Simulation summary

compound & space group & case & theory & remark & result \\
\hline
PrYbS3 & Cmcm & evaluated at temperature T = 300 K & r2SCAN meta-GGA & metallic, and in good metals electrons carry most of the heat; the lattice part leaves out scattering by electrons, so may be too high & lattice thermal conductivity 2.9 W/(m K); isotopically pure lattice thermal conductivity 2.9 W/(m K); lattice thermal conductivity in 100 nm grains 2.0 W/(m K); lattice thermal diffusivity 1.8 mm²/s; isochoric heat capacity 1.64 MJ/(m³ K); heat capacity weighted anharmonic linewidth percent of frequency 1.7 \\
P63/mmc Ti(10-11) on F-43m CuI(110) & - & - & r2SCAN+rVV10 & - & shortest distance across 2.46 Å; interface dipole -0.190 eV \\
BiMg2O2(PO4) & Pnma & - & r2SCAN meta-GGA & - & highest polar longitudinal frequency 1148 cm-1 \\
olivine-type Ca2SiSe4 (110) surface & - & Se-terminated, with Se beneath, from the bulk band edges & HSE06 hybrid DFT & - & surface electron affinity 3.44 eV \\
cubic BAs & F-43m & Si on B's site next to a vacancy of B & HSE06 hybrid DFT & - & binding energy (positive if they attract) (Si_B(+1) + v_B(0) → Si_B–v_B(+1)) 0.27 eV; binding energy (positive if they attract) (Si_B(+1) + v_B(-1) → Si_B–v_B(0)) 0.91 eV; binding energy (positive if they attract) (Si_B(+1) + v_B(-2) → Si_B–v_B(-1)) 1.21 eV; binding energy (positive if they attract) (Si_B(+1) + v_B(-3) → Si_B–v_B(-2)) 1.61 eV \\
V2Ga & Pnma & - & r2SCAN meta-GGA & - & states at the Fermi level per eV per atom of its element (V 3d) 0.71; states at the Fermi level per eV per atom of its element (Ga 4s) 0.009; states at the Fermi level per eV per atom of its element (Ga 4p) 0.097 \\
CuNi4S8 & F-43m & - & r2SCAN meta-GGA & - & magnetisation 0.031 T; spin polarisation at Fermi level 26 % \\
BiFeSc2O6 & R3 & - & r2SCAN+U shifted to the HSE06 gap & - & refractive index at long wavelengths 2.29; electronic permittivity 5.24; refractive index at 589 nm 2.40; birefringence at long wavelengths 0.046; birefringence at 589 nm 0.037; Abbe number 13 \\